## InGaAl2P4 (Pmm2)
r2SCAN results
volume of the unit cell: 173.2 Å³
number of formula units Z: 1